Within MVS, Y2Ni8SiGe (Immm) is found to have an electronic DOS in a window of about ±0.4 eV centered on the Fermi energy of 0.642 states/eV per atom.
Within DFT (LDA), Sn3Si3C4Ge2 (P3m1) (at 4 GPa) is found to have an electronic DOS in a window of about ±0.4 eV centered on the Fermi energy of 0.143 states/eV per atom.
Within HSEsol, trigonal Hf3ZrS5Te3 (#156) is found to have an electronic DOS in a window of about ±0.4 eV centered on the Fermi energy of 0.175 states/eV per atom.
Within DFT-PBEsol, a neutral Ge-on-Pt antisite (site 2 of 5) in Mg3Pt12Ge (P4/mmm) (32-atom cell) is found to have an electronic DOS in a window of about ±0.4 eV centered on the Fermi energy of 0.636 states/eV per atom.
Within r2SCAN+rVV10, orthorhombic HgSnSe (#67) is found to have an electronic DOS in a window of about ±0.4 eV centered on the Fermi energy of 0.152 states/eV per atom.
V2Cu2AlIn (P4mm) (1 + 1 superlattice) was studied in WC, where its electronic DOS in a window of about ±0.4 eV centered on the Fermi energy equals 0.598 states/eV per atom.
D022 NbPd3 (I4/mmm) was studied in optPBE-vdW, where its electronic DOS in a window of about ±0.4 eV centered on the Fermi energy equals 0.526 states/eV per atom.
monoclinic ScSnO2 (#12) was studied in rVV10, where its electronic DOS in a window of about ±0.4 eV centered on the Fermi energy equals 0.118 states/eV per atom.
Within optB88-vdW, Cd replacing Zn in tetragonal Pt2CuZn (#123) (1 in 8) (remark: doubtful: the average over energy may be far from the value at the Fermi level itself, and can even change the other way) is found to have an electronic DOS in a window of about ±0.4 eV centered on the Fermi energy of 0.540 states/eV per atom.
Neutral H at an interstitial site in orthorhombic ScZnIn2 (#63) (32-atom cell) was studied in DFT-PBEsol, where its electronic DOS in a window of about ±0.4 eV centered on the Fermi energy equals 0.425 states/eV per atom.
Within DFT (LDA), Sb replacing Si (site 4 of 4) in monoclinic Co5Ni3Si4 (#6) (1 in 8) is found to have an electronic DOS in a window of about ±0.4 eV centered on the Fermi energy of 0.843 states/eV per atom.
Within r2SCAN+rVV10, MgZrNi2 (Immm) is found to have an electronic DOS in a window of about ±0.4 eV centered on the Fermi energy of 0.712 states/eV per atom.
rhombohedral Sc4Pt2AgCu (#166) was studied in DFT-HSE06, where its electronic DOS in a window of about ±0.4 eV centered on the Fermi energy equals 0.500 states/eV per atom.
Within DFT-r2SCAN, trigonal Ta2Ni12Si7 (#147) is found to have an electronic DOS in a window of about ±0.4 eV centered on the Fermi energy of 0.551 states/eV per atom.
Within HISS, Co replacing Ru in tetragonal YRu2Ga2B (#123) (1 in 8) is found to have an electronic DOS in a window of about ±0.4 eV centered on the Fermi energy of 0.222 states/eV per atom.
trigonal Pt5SSe4Te5 (#156) was studied in optB88-vdW, where its electronic DOS in a window of about ±0.4 eV centered on the Fermi energy equals 0.385 states/eV per atom.
orthorhombic FeCoSi (#62) (-1.2% biaxial strain in the (010) plane) was studied in DFT-r2SCAN, where its electronic DOS in a window of about ±0.4 eV centered on the Fermi energy equals 0.747 states/eV per atom, its spin polarization around the Fermi energy equals -53.46 % and its maximum atom-resolved spin moment equals 2.189 Bohr magnetons.
Within HSE12, triclinic Y5Ir2 (#2) is found to have an electronic DOS in a window of about ±0.4 eV centered on the Fermi energy of 0.687 states/eV per atom.
Within BLYP, tetragonal Os2PO5 (#141) (-2% uniaxial strain along [001]) is found to have an electronic DOS in a window of about ±0.4 eV centered on the Fermi energy of 0.132 states/eV per atom.
Within DFT-PBEsol, orthorhombic Ca2PdAu (#65) is found to have an electronic DOS in a window of about ±0.4 eV centered on the Fermi energy of 0.452 states/eV per atom, a polycrystalline shear modulus in the Voigt-Reuss-Hill approximation of 26.33 GPa, a Hill Young's modulus EH of 68.77 GPa, a Poisson's ratio (Voigt–Reuss–Hill average) of 0.306, a longitudinal sound speed in the polycrystalline material of 3.594 km/s and a polycrystalline shear wave velocity of 1.900 km/s.
trigonal TaPbC2 (#156) was studied in r2SCAN+rVV10, where its electronic DOS in a window of about ±0.4 eV centered on the Fermi energy equals 0.315 states/eV per atom.
Within DFT-r2SCAN, ScCuSnSe2Te (Cmcm) (remark: doubtful: the average over energy may be far from the value at the Fermi level itself, and can even change the other way) is found to have an electronic DOS in a window of about ±0.4 eV centered on the Fermi energy of 0.077 states/eV per atom.
monoclinic MnPdSb4 (#10) (spins up-down-up-down) was studied in DFT-HSE06, where its electronic DOS in a window of about ±0.4 eV centered on the Fermi energy equals 0.349 states/eV per atom and its maximum atom-resolved spin moment equals 3.146 Bohr magnetons.
rhombohedral RuCoNi2Si8 (#166) was studied in vdW-DF3-opt2, where its electronic DOS in a window of about ±0.4 eV centered on the Fermi energy equals 0.273 states/eV per atom.